formula & space group & system & method & remark & result & measured \\
\hline
cubic HfMo2(100)/orthorhombic copper antimony disulfide (100) Schottky contact & - & - & r²SCAN+rVV10 with HSE06 band edges & this method failed a lab check: a barrier's change between two metals on one substrate & n-type barrier height 0.81 eV; p-type barrier height 0.83 eV & - \\
OsCaBa2N4 & No. 59 & - & DFT-r2SCAN & - & formation energy -0.7 eV/atom & - \\
ZrSn3S7Se & P3m1 & - & rVV10 & - & volume per atom 24 Å³ per atom & - \\
C12H19NO7 & No. 4 & - & r²SCAN+rVV10 shifted to the HSE06 gap & - & n (λ = 589 nm, E at 33° to a) 1.57; refractive index at 589 nm for light polarized along b 1.58; 589 nm refractive index for polarization 51° off the c-axis 1.65 & - \\
C23H11F5Te2S2 & P-1 & - & r²SCAN+D3(BJ) & - & bulk modulus B0 10 GPa & - \\
GeNb3S6 & No. 193 & conduction electrons & r²SCAN with spin–orbit coupling & The undoped crystal's own electrons and holes change the coefficient by 10 μV/K or more up to 10²¹ per cm³ at 300 K, up to 10²¹ at 600 K and up to 10²¹ at 900 K, and the second set's often at heavier doping and lower temperature too. Those values, of which some even have their sign reversed, hang on the overlap, and on giving electrons and holes the same relaxation time. r2SCAN can close a real gap. HSE06 gives these bands no gap & thermoelectric power at 900 K and a carrier density of 1e+18 cm⁻³ 38 μV/K; thermoelectric power at 900 K and a carrier density of 1e+19 cm⁻³ 38 μV/K; thermoelectric power at 900 K and a carrier density of 1e+20 cm⁻³ 38 μV/K; thermoelectric power at 900 K and a carrier density of 1e+21 cm⁻³ 44 μV/K & - \\
AlZnPt2Sr & No. 119 & - & DFT-r2SCAN & - & PDOS(EF) of strontium 4d orbitals per eV per atom of Sr 0.34; PDOS(EF) of platinum 5d orbitals per eV per atom of Pt 0.22; PDOS(EF) of zinc 3d orbitals per eV per atom of Zn 0.009; PDOS(EF) of aluminum 3p orbitals per eV per atom of Al 0.53 & - \\
Ba3Y4O9 & R32 & (10-11) surface, ending in O over O and Ba, from the bulk band edges & DFT-HSE06 & - & valence band maximum below the vacuum level 5.4 eV & - \\
W3SeS & No. 63 & - & r²SCAN+D3(BJ) & - & formation energy 0.0 eV/atom & - \\
KU2Se6 & Pnma & - & r²SCAN+rVV10 & - & formation energy -1.3 eV/atom & - \\
GaSc2Fe4MnY8O24 & No. 14 & - & DFT-HSE06 & - & theoretical energy band gap 2.4 eV & - \\
MoNi12Ca7O32 & No. 1 & - & r²SCAN+U & - & shear modulus of elasticity 56 GPa; elastic modulus 148 GPa & - \\
ZnAs2 & No. 14 & point defect Se_{As}, atomic position 4e: 0.07, 0.74, 0.89 & r²SCAN with HSE06 band edges & - & trap level Et − Ev (1+/1-) 0.73 eV; trap depth Ec − Et (1+/1-) 0.19 eV & - \\
Sr2ErGaS5 & Cmc21 & - & DFT-r2SCAN & - & hole effective mass along b 0.55 mₑ; mh* along a 2.5 mₑ; hole mass parallel to the c-axis 3.1 mₑ & - \\
In2ZnBa5 & - & (010) surface slab, slab thickness of about 7 Å, surface indexed in the ordered cell & WC & - & electronic density of states near the Fermi level (within about 0.2 eV) 0.845 states/eV per atom & - \\
β-LiUO6As & No. 2 & - & r²SCAN with spin–orbit coupling & - & energy separation of the spin-split valence bands 0.00 meV; linear spin-splitting coefficient for holes 0.00 eV Å; SOC-induced conduction-band spin splitting 0.00 meV; SOC-induced spin-splitting parameter α (conduction band) 0.00 eV Å & - \\
Ru4Nb3Hf & No. 47 & - & DFT-r2SCAN & - & Hf 5d electron count per atom (filled states) 2.9; Hf 5d-band center vs. EF (occupied states) -3.49 eV; Nb 4d electron count per atom (filled states) 4.0; Nb 4d-band center vs. EF (occupied states) -3.36 eV; Ru 4d electron count per atom (filled states) 7.3; Ru 4d-band center vs. EF (occupied states) -3.38 eV & - \\
Ga2CoLa8 & No. 12 & - & DFT-r2SCAN & - & formation energy -0.3 eV/atom & - \\
Ca3Ag8Al & R3m & - & DFT-r2SCAN & - & nearest-neighbour Ag–Ag distance 2.79 Å; nearest-neighbour bond length d(Ag–Al) 3.09 Å; nearest-neighbour bond length d(Ca–Ag) 3.14 Å & - \\
Li7NbO6 & R3 & - & DFT-r2SCAN & - & hole eff. mass (ab plane) 5.8 mₑ; hole mass parallel to the c-axis 1.0 mₑ & - \\
FeMnSi & No. 189 & - & DFT-r2SCAN & - & bulk modulus B0 170 GPa & - \\
Ta2Al3 & C2/m & - & DFT-r2SCAN & - & PDOS(EF) of tantalum 5d orbitals per eV per atom of Ta 0.62; PDOS(EF) of aluminum 3p orbitals per eV per atom of Al 0.16 & - \\
SnK2Te5 & No. 140 & - & r²SCAN+rVV10 & - & shear modulus of elasticity 13 GPa; elastic modulus 33 GPa & - \\
(100) defect chalcopyrite Al2CdTe4 surface & No. 82 & - & r²SCAN+rVV10 & - & specific surface energy 0.6 J/m2 & - \\
KYS2O8 & No. 148 & - & DFT-r2SCAN & - & K 3p electron count per atom (filled states) 6.0; occupied K 3p band center relative to the valence band maximum -10.72 eV; Y 4d electron count per atom (filled states) 1.1; occupied Y 4d band center relative to the valence band maximum -4.01 eV; S 3p electron count per atom (filled states) 1.2; occupied S 3p band center relative to the valence band maximum -5.95 eV & - \\
In2Rh2Ba & No. 70 & - & DFT-r2SCAN & - & electronic DOS at the Fermi energy 0.10 per eV per atom & - \\
Al2O3 & Pbcn & F on O's site, site 4c at 0 0.95 0.25, in the growth that favours it most & r²SCAN with HSE06 band edges & further charges may be stable & charge-state +1 formation energy (EF at the VB maximum) -3.77 eV & - \\
BiInAu3 & No. 156 & +1% biaxial strain parallel to (0001) & WC & - & volume per atom 23 Å³ per atom & - \\
SrO & No. 194 & - & a calculation of effective masses (r²SCAN on HSE06's structure, without spin-orbit coupling) & - & electron DOS mass 1.72 mₑ; hole DOS mass 1.42 mₑ; ⟨mh*⟩ 0.99 mₑ; smallest vertical gap to the next band up among states near the conduction band edge 2.43 eV; m*e along the lightest axis 0.59 mₑ; heaviest principal electron mass 0.87 mₑ & SrO (Fm-3m): electron mass = 0.77 m_e (polaron, Hall mobility) \\
V2CsSbO8 & No. 147 & - & DFT-r2SCAN & - & density-of-states mass of conduction electrons 6.1 mₑ; effective density of states for electrons at room temperature 3.8e+20 cm⁻³; CB1–CB2 separation 0.54 eV; hole effective mass mp* 7.1 mₑ; valence band DOS mass 16 mₑ; effective DOS Nv (T = 300 K) 1.7e+21 cm⁻³ & - \\
ZnSr4N & No. 12 & - & r²SCAN+rVV10 & - & formation energy -0.3 eV/atom & - \\
GaBr2 & No. 52 & - & r²SCAN+rVV10 & - & electron effective mass along [010] 0.61 mₑ; electron effective mass along the a axis 0.66 mₑ; c-axis electron effective mass 0.81 mₑ & - \\